Computed values

Rb2TaBr4F2 in C2/m by HSE06 hybrid DFT => largest absolute integrated magnetization in any Ta atomic sphere 0.34 μ_B
NiCr2O6 in P-1 by HSE06 hybrid DFT => largest absolute integrated magnetization in any Ni atomic sphere 1.66 μ_B, largest absolute integrated magnetization in any Cr atomic sphere 0.83 μ_B, largest absolute integrated magnetization in any O atomic sphere 0.14 μ_B
CuInVO5 in P21/c by HSE06 hybrid DFT => largest absolute integrated magnetization in any Cu atomic sphere 0.76 μ_B, largest absolute integrated magnetization in any O atomic sphere 0.15 μ_B
tavorite LiV(PO4)F by HSE06 hybrid DFT => largest absolute integrated magnetization in any V atomic sphere 1.56 μ_B
Ca2V3O8 in P63 by HSE06 hybrid DFT => largest absolute integrated magnetization in any V atomic sphere 0.76 μ_B
NaAgIrF6 in P-31c by HSE06 hybrid DFT => largest absolute integrated magnetization in any Ir atomic sphere 0.54 μ_B
SrIrF6 in Fm-3m by HSE06 hybrid DFT => largest absolute integrated magnetization in any Ir atomic sphere 0.54 μ_B
Ce3Nd5N8 in R-3m by HSE06 hybrid DFT (remark: 4f moments left out) => largest absolute integrated magnetization in any Ce atomic sphere 0.85 μ_B